First-principles data

MgSe [No. 136] by r2SCAN+rVV10 => hole mass (in the ab plane) 1.2 m_e, hole mass (along c) 2.2 m_e